First-principles data

Calculations on the (100) facet of PtRh₂Ru (I4/mmm, tetragonal) (t_film = 5.7 Å) with r2SCAN+SOC yield a work function of 5.0 eV.
Calculations on Ga₂CaSiN₄ (I4̄2m, tetragonal) (under an applied pressure of 6 GPa) with GGA-PBEsol (remark: doubtful: two programs disagree under PBEsol) yield a birefringence (extraordinary less ordinary index) of -0.066.
Calculations on Al₂InScN₄ (P2/m, monoclinic) ((001)-plane biaxial strain: +2%) with r²SCAN yield a calculated band gap of 2.3 eV.
Calculations on BiSbF8 (P21/m) with r2SCAN+rVV10 and r2SCAN yield an electron Frohlich coupling of 5.31, an electron polaron binding of 225 meV, a hole Frohlich coupling of 12.9 and a mean longitudinal polar phonon of 39 meV.
With r2SCAN shifted to the HSE06 gap, we obtain for MgPtTeO6 (P-31c) an onset of direct absorption at 1 per μm of 4.24 eV, a calculated onset above band gap of 0.25 eV, an onset of direct absorption at 10 per μm of 4.62 eV, a direct absorption at 589 nm of 0.00 per μm and an efficiency of an ideal solar cell 0.5 μm thick by direct absorption of 0.0 %.
Calculations on RuNiHf₂Sb₂ (I4̄2d, tetragonal) with r²SCAN yield a formation energy of -0.8 eV per atom.
Calculations on Rh₃Y₇ (P6₃mc, hexagonal) with r²SCAN yield a volume of 26 Å³ per atom.
Calculations on Lu2Se3 (C2/m) with DFT-LDA yield a formation energy of -1.8 eV per atom.
Calculations on Cd substituting for Mn in CsMnF4 (P4/n) (1 in 4) with r2SCAN+rVV10 yield a substitution energy of 2.6 eV.
With r²SCAN, we obtain for the (011̄2) facet of Ti₂HfC₂ (R3̄m, rhombohedral) (Ti-terminated, with C beneath) a tensile surface stress averaged over directions of 1.8 N/m.
With r2SCAN+rVV10 with HSE06 band edges, we obtain for Se on Br's site in Ta3SBr7 (Cm) (site 4b at 0.18 0.25 0.27) a zero phonon line (hole capture at charge -1) of 0.93 eV, a relaxation energy (hole capture at charge -1) of 0.20 eV, a mean phonon energy (hole capture at charge -1) of 26 meV, a lower bound on the Huang Rhys factor (hole capture at charge -1) of 7.7, a classical barrier to nonradiative capture (hole capture at charge -1) of 0.68 eV and an emission peak if radiative (hole capture at charge -1) of 0.73 eV.
Calculations on Al₄RuCaSi₂ (P4/mmm, tetragonal) with r²SCAN (remark: metallic, and in good metals electrons carry most of the heat) yield a bulk over shear modulus of 1.72, a longitudinal sound speed of 6.97 km/s, a transverse sound speed of 3.99 km/s, a mean sound speed of 4.43 km/s, a Debye temperature of 505 K and a minimum lattice thermal conductivity of 1.2 W/(m K).